DFT results

Calculations on Ba6Os2ON6 (space group R-3) with r2SCAN (remark: without LO-TO splitting) yield a highest zone-center phonon of 887 cm⁻¹. Calculations on the Vac_S defect in ordered SiSe1.5S0.5 (space group Cm) with r²SCAN+rVV10 with HSE06 band edges yield a unpaired electrons (charge 0) of 0.00 and a unpaired electrons (charge -1) of 1.